First-principles data

Formula	Symmetry	Theory	Remark	Result
TiMnRhPt	F-43m	r2SCAN	-	magnetic moment per formula unit 5.35 μB
CoAu₃Ni₃	Imm2	r2SCAN-L	another spin order may be lower	magnetic moment per formula unit 3.14 μB
Ca₂V₃O₈	C2/m	HSE06	-	total magnetic moment per formula unit 3.00 μB
KCoAsO₄	R3̄	PBE+U	other calculations of this phase find no net moment	magnetic moment per formula unit 3.00 μB
VCd₁₂	Im3̄	TM	another spin order may be lower	net magnetic moment per formula unit 2.83 μB
Ba₂CaCu₂ZnO₆	P4/mmm	r2SCAN+U	-	net moment 0.00 μB/formula unit
Zr₂WO₇	C2/m	r2SCAN+rVV10	-	net moment 0.00 μB/formula unit
SrTiO3	R-3c	r2SCAN	-	magnetic moment per formula unit 0.00 μB
Mn₄Co₈SnPb₃	Pm3̄m	PBEsol	another spin order may be lower	total spin moment per formula unit 20.28 μB
delafossite CuRhO2	R-3m	r2SCAN	-	net magnetic moment 0.00 μB/formula unit
Co₂GeS₄	Pmn2₁	r2SCAN	-	total spin moment 0.00 μB per formula unit
CrSnSe₄	C2/m	r2SCAN+rVV10	-	magnetic moment 0.00 μB/formula unit
MgMnBi	F4̄3m	PBE	another spin order may be lower	net moment 3.89 μB per formula unit
RuAs	Pnma	HSE06	the magnetic order is undecided	net moment 0.00 μB per formula unit
SrCaAu₂	Fm3̄m	PBEsol	-	magnetic moment 0.00 μB/formula unit
rutile PdO₂	-	r2SCAN	-	total magnetic moment 0.14 μB per formula unit